1. shandite-type Co$_{3}$InSnS$_{2}$: DFT (r2SCAN) cell volume (hexagonal axes, 21 atoms) 323.2 Å³
2. La$_{8}$PtAg$_{2}$ (C2/m): DFT (r2SCAN) cell volume (Z = 2) 687.1 Å³
3. ZnBi2 (P-3m1): mBEEF cell volume 81.58 Å³, number of atoms in the cell 3
4. Nb$_{3}$BS (Cmcm): r2SCAN+rVV10 cell volume (Z = 4) 297.2 Å³, volume per atom 14.86 Å³
5. Ir$_{2}$In$_{2}$Sn (P6$_{3}$/mmc): DFT (r2SCAN) cell volume (10 atoms) 205.6 Å³, volume per atom 20.56 Å³
6. WMo$_{5}$ (C2/m): DFT (PBEsol) cell volume 184.9 Å³, number of formula units Z 2
7. BiSnTe$_{3}$ (R3m): r2SCAN+rVV10 cell volume (hexagonal axes, 15 atoms) 498.0 Å³
8. SiNF (P6$_{3}$mc): r2SCAN+rVV10 cell volume (Z = 2) 67.80 Å³
9. Ta6AgAl (Pm-3): DFT (LDA) cell volume 134.3 Å³, number of formula units Z 1
10. BaLa$_{2}$Cd (P4mm): DFT (PBEsol) cell volume 141.5 Å³, number of formula units Z 1, volume per atom 35.39 Å³
11. D022 NbAl3 (I4/mmm): DFT (r2SCAN) cell volume 126.1 Å³, number of atoms in the cell 8, volume per atom 15.76 Å³
12. RuAl$_{3}$ (C2/c): PET-OMAD-S (machine-learned potential) cell volume (Z = 4) 236.5 Å³
13. Au$_{2}$Ir$_{3}$Te$_{9}$ (Cmcm): DFT (r2SCAN) cell volume 1435 Å³, number of formula units Z 4, volume per atom 25.63 Å³
14. MAX-phase Sc$_{2}$GaC: hybrid DFT (HSE06) cell volume 138.5 Å³, number of atoms in the cell 8, volume per atom 17.31 Å³
15. TiPdPtZn (I$\bar{4}$m2): DFT (r2SCAN) cell volume (8 atoms) 116.7 Å³
16. TiVAlN (P$\bar{6}$m2): DFT (PBEsol) cell volume (8 atoms) 96.89 Å³
17. Sc15In32GaO72 (P3): DFT (r2SCAN) cell volume (120 atoms) 1484 Å³
18. cubic silver phosphate: vdW-DF3-opt2 cell volume (Z = 2) 218.4 Å³, volume per atom 13.65 Å³
19. LiSrP (P$\bar{6}$m2): PBEsol+D3 cell volume 64.44 Å³, number of atoms in the cell 3
20. MoN (Pm-3m): DFT (r2SCAN) cell volume (Z = 3) 68.62 Å³, volume per atom 11.44 Å³
21. MgLi$_{2}$SnSe$_{4}$ (I$\bar{4}$): PBEsol+D3(BJ) cell volume 388.0 Å³, number of formula units Z 2, volume per atom 24.25 Å³
22. InGa$_{3}$AlAs$_{2}$Sb$_{3}$ (Cm): MACE-MPA-0+D3(BJ) (machine-learned potential) cell volume 544.3 Å³, number of formula units Z 2
23. InGaV$_{2}$O$_{8}$ (P2): DFT (PBEsol) cell volume 124.0 Å³, number of formula units Z 1
24. RbKMgH$_{4}$ (I4mm): SCAN+rVV10 cell volume 225.6 Å³, number of atoms in the cell 14, volume per atom 16.12 Å³